Calculated properties

compound; symmetry; system; theory; remark; result
Cd₅S₃Te₂; #160; -; DFT (PBEsol); -; bulk modulus 50 GPa
beta-molybdenum digermanide; #139; -; DFT (PBEsol); -; lowest zone-centre optic mode frequency (negative when imaginary) 192.9 cm⁻¹
Fm-3m Ag(110) on Pnma CaZrO3(001), fit 2; -; -; r2SCAN+rVV10; this method failed a lab check: work of separation; work of separation per unit area 0.901 J m⁻²
Hf₂Ti₂IrCu; #123; -; PET-MAD-S 1.6 (machine-learned potential); -; lowest zone-centre optic mode frequency (negative when imaginary) 77.46 cm⁻¹
CrZn7; Fm-3m; -; r2SCAN meta-GGA; -; "logarithmic volume derivative of the magnetic moment 1.01; hydrostatic bulk modulus 90.3 GPa"
Ba₂CaP₂; #14; -; r2SCAN+rVV10; -; mean atomic volume 33.1 A^3/atom
Li2AgGa3O6; C2/m; -; HSE06 hybrid DFT; -; electron effective mass 0.47 mₑ
Sc₆MnIn₂; #189; -; r2SCAN meta-GGA; -; "ρλ along the worst axis 77.0 ×10⁻¹⁶ Ω m²; spin polarization P of the electric current -1 %"
strontium sulfite (SrSO₃); #11; -; r2SCAN meta-GGA; -; "rms atomic displacement of strontium per Cartesian direction at 298 K 0.090 Å; rms atomic displacement of sulfur per Cartesian direction at 298 K 0.083 Å; rms atomic displacement of oxygen per Cartesian direction at 298 K 0.106 Å"
La₂SiBC; #11; -; r2SCAN meta-GGA; -; "average Bader volume of La 22.5 Å^3; average Bader volume of Si 26.3 Å^3; average Bader volume of B 10.9 Å^3; average Bader volume of C 17.2 Å^3"
Ca2Ir2In; -; (100) film, about 10 Å thick (on the ordered crystal's own axes); WC; -; density of states within about 0.2 eV of the Fermi energy 0.511 states/eV per atom
PbTe₀.₂₅₇S₀.₇₄₃; #225; disordered solid solution; HSE06 hybrid DFT; -; calculated E_gap 0.95 eV
a-Sb₁₇Se₈₃ (at.%); -; -; r2SCAN+rVV10; -; "dens. 4.707 g/cm3; average bond length d_avg 2.502 Å"
K₂PbCeS₄; #10; -; r2SCAN+rVV10; -; "mean Bader charge on potassium atoms 0.81 e; mean Bader charge on lead atoms 1.06 e; mean Bader charge on cerium atoms 1.96 e; mean Bader charge on sulfur atoms -1.16 e"
Pb4BiMg2Nb3O20; Cm; -; r2SCAN meta-GGA; -; enthalpy of formation -1.90 eV per atom
LuMn₆FeO₁₂; #12; -; r2SCAN meta-GGA; -; maximum spin magnetic moment on a single atom 3.930 Bohr magnetons
PtSi(011)/rhombohedral GeTe(112̄0) contact; -; -; r2SCAN+rVV10 with HSE06 band edges; this method failed a lab check: a barrier's change between two metals on one substrate; n-type Schottky barrier height 0.512 eV
LaY₁₁; #191; -; r2SCAN meta-GGA; -; calculated E_gap 0.00 eV
Y₄IrGe₃; #25; -; r2SCAN meta-GGA; -; "ε_2 at 0.5 eV excluding the intraband (Drude) term 62; ε_2 at 0.75 eV excluding the intraband (Drude) term 46; ε_2 at 1 eV excluding the intraband (Drude) term 28; ε_2 at 1.25 eV excluding the intraband (Drude) term 23; ε_2 at 1.5 eV excluding the intraband (Drude) term 20; ε_2 at 2 eV excluding the intraband (Drude) term 15"
CdZn₄SeTe₄; #160; -; Stillinger-Weber (force field); -; mean atomic volume 28.2 A^3/atom
ZnMo₂O₇; #4; substitutional Li impurity at the Zn site, at the allowed chemical potentials that minimize its formation energy; r2SCAN with HSE06 band edges; -; defect formation energy at mid-gap 0.80 eV
ZrTaO4; P21/c; (001) surface, ending in O over O and ZrTa; r2SCAN meta-GGA; -; γ_surf 1.38 J m⁻²
Cu₂ZrTeSe₂; #12; -; r2SCAN meta-GGA; -; enthalpy of formation -0.79 eV per atom
CaAl2Ga4; I4/mmm; -; HSE06 hybrid DFT; -; mean atomic volume 19.2 A^3/atom
La₂W₂O₉; #2; H interstitial; r2SCAN with HSE06 band edges; -; PL FWHM (300 K, hole capture, initial charge 0) 0.68 eV
spinel manganese ferrite; -; -; r2SCAN+U; -; gravimetric heat capacity (T = 300 K) 0.600 J g⁻¹ K⁻¹
HfNi₉Sn₂; #123; -; r2SCAN meta-GGA; -; "ε_1 at 633 nm -9.6; imaginary part of the dielectric constant at a wavelength of 633 nm 24"
TmCoSi; #62; -; r2SCAN meta-GGA; -; enthalpy of formation -0.73 eV per atom
FeIBr₅; #15; -; r2SCAN+U+rVV10; -; "Fe 3d PDOS at E_F (states/eV/Fe atom) 0.42; I 5p PDOS at E_F (states/eV/I atom) 0.59; Br 4p PDOS at E_F (states/eV/Br atom) 0.11"
Mn₉Co₈Al₁₈Ge; #12; -; r2SCAN meta-GGA; -; "crystallographic density D_x 5.51 g/cm3; formation energy with respect to competing phases 63 meV per atom; crystal binding energy relative to isolated atoms 4.11 eV per atom; density of states at the Fermi level 0.36 per eV per atom"
C₁₁H₁₀N₂O₃; #11; -; r2SCAN+rVV10; -; "C 2p orbital occupancy per atom 2.5; DOS-weighted average of E − E_VBM over occupied C 2p states -5.87 eV; H 1s orbital occupancy per atom 0.6; DOS-weighted average of E − E_VBM over occupied H 1s states -6.13 eV; O 2p orbital occupancy per atom 4.6; DOS-weighted average of E − E_VBM over occupied O 2p states -4.01 eV"
CaPtAsN; #129; -; HSE06 hybrid DFT; -; enthalpy of formation -0.59 eV per atom